{"compound": "ZrSSe", "space_group": "R-3m", "method": "rev-vdW-DF2", "volume of the unit cell (hexagonal axes, 18 atoms) [Å³]": 435.0}
{"compound": "CsCl-type LaCd", "space_group": "Pm-3m", "method": "optB88-vdW", "unit cell volume [Å³]": 59.33, "number of formula units Z": 1, "volume per atom [Å³]": 29.66}
{"compound": "tausonite (strontium titanate)", "method": "SevenNet-l3i5 (machine-learned potential)", "unit cell volume (Z = 1) [Å³]": 61.34}
{"compound": "AgPtBa2N", "space_group": "P4/mmm", "method": "DFT (PBEsol)", "unit-cell volume (5 atoms) [Å³]": 124.2}
{"compound": "cubic magnesium germanide", "method": "optB88-vdW", "unit cell volume [Å³]": 264.7, "number of formula units Z": 4, "volume per atom [Å³]": 22.06}
{"compound": "TiVC2", "space_group": "R-3m", "method": "SevenNet-l3i5 (machine-learned potential)", "unit cell volume (hexagonal axes, 12 atoms) [Å³]": 114.7}
{"compound": "CrMo8", "space_group": "I4/mmm", "method": "r2SCAN+rVV10", "volume of the conventional unit cell (Z = 2) [Å³]": 271.7}
{"compound": "Ru2PtCuAl2", "space_group": "P4/mmm", "method": "r2SCAN meta-GGA", "cell volume V [Å³]": 80.37, "number of formula units Z": 1, "volume per atom [Å³]": 13.40}
{"compound": "MgY4S2", "space_group": "Cmcm", "method": "r2SCAN+rVV10", "unit cell volume [Å³]": 709.2, "number of formula units Z": 4}
{"compound": "TlAsSe2", "space_group": "P21/c", "method": "AM05", "cell volume V [Å³]": 1773, "number of formula units Z": 16}
{"compound": "Ga3AlN4", "space_group": "Pm", "method": "PET-OMAD-S (machine-learned potential)", "unit cell volume [Å³]": 89.22, "number of formula units Z": 1}
{"compound": "FeCr2Ge", "space_group": "Ama2", "method": "r2SCAN meta-GGA", "unit cell volume (16 atoms) [Å³]": 212.0}
{"compound": "NbHfC2", "space_group": "R3m", "method": "r2SCAN meta-GGA", "cell volume (hexagonal axes) [Å³]": 145.6, "number of atoms in the cell": 12, "volume per atom [Å³]": 12.13}
{"compound": "Mg2Be2STe3", "space_group": "P-4m2", "method": "DFT (PBEsol)", "unit cell volume [Å³]": 198.0, "number of atoms in the cell": 8}
{"compound": "GaZnMgSc", "space_group": "F-43m", "method": "r2SCAN meta-GGA", "volume of the conventional unit cell (Z = 4) [Å³]": 285.3}
{"compound": "SbS3F5", "space_group": "C2", "method": "r2SCAN+D4", "unit cell volume (Z = 2) [Å³]": 349.4, "volume per atom [Å³]": 19.41}
{"compound": "NaK3O2", "space_group": "Ibam", "method": "HSE06 hybrid DFT", "unit cell volume (24 atoms) [Å³]": 475.0}
{"compound": "Al2Cu", "space_group": "P4/mmm", "method": "MACE-MPA-0 (machine-learned potential)", "volume of the conventional unit cell [Å³]": 49.87, "number of formula units Z": 1}
{"compound": "Au2Na2TeSe", "space_group": "P4mm", "method": "r2SCAN meta-GGA", "unit-cell volume [Å³]": 139.8, "number of formula units Z": 1}
{"compound": "Cu2AgAu2Pd2", "space_group": "C2/m", "method": "r2SCAN meta-GGA", "unit cell volume [Å³]": 210.5, "number of formula units Z": 2, "volume per atom [Å³]": 15.04}
{"compound": "Cs2RbSmF6", "space_group": "P21/c", "method": "r2SCAN meta-GGA", "unit cell volume (20 atoms) [Å³]": 461.0, "volume per atom [Å³]": 23.05}
{"compound": "Co4NbGe6", "space_group": "I-42m", "method": "r2SCAN meta-GGA", "cell volume [Å³]": 317.6, "number of atoms in the cell": 22}
{"compound": "silicon diselenide", "space_group": "I4/mcm", "method": "r2SCAN+rVV10", "volume of the unit cell [Å³]": 361.6, "number of formula units Z": 4, "volume per atom [Å³]": 30.13}
{"compound": "CoN", "space_group": "F-43m", "method": "DFT (PBEsol)", "cell volume (Z = 4) [Å³]": 73.97}
{"compound": "hcp Cu", "space_group": "P63/mmc", "method": "EAM (force field)", "unit-cell volume [Å³]": 23.55, "number of atoms in the cell": 2}
{"compound": "Li2TaNbO6", "space_group": "R-3", "method": "DFT (PBEsol)", "volume of the unit cell (hexagonal axes, 30 atoms) [Å³]": 320.7}
{"compound": "Zr3Ti5Si8", "space_group": "Pm", "method": "r2SCAN meta-GGA", "unit cell volume [Å³]": 254.3, "number of formula units Z": 1}
{"compound": "Mo9O25", "space_group": "Pc", "method": "r2SCAN+U", "cell volume (68 atoms) [Å³]": 1042}
{"compound": "MnKNaF4", "space_group": "I4mm", "method": "PET-OMat-S (machine-learned potential)", "cell volume V (14 atoms) [Å³]": 227.0}
{"compound": "Hf2ZrB6", "space_group": "P6/mmm", "method": "PET-OMat-S (machine-learned potential)", "unit cell volume (Z = 1) [Å³]": 90.60}
{"compound": "Ag2TcBr6", "space_group": "R-3", "method": "r2SCAN+rVV10", "unit cell volume (hexagonal axes) [Å³]": 719.8, "number of atoms in the cell": 27}
{"compound": "Au2Al", "space_group": "P63/mmc", "method": "SevenNet-l3i5 (machine-learned potential)", "volume of the unit cell [Å³]": 102.5, "number of formula units Z": 2}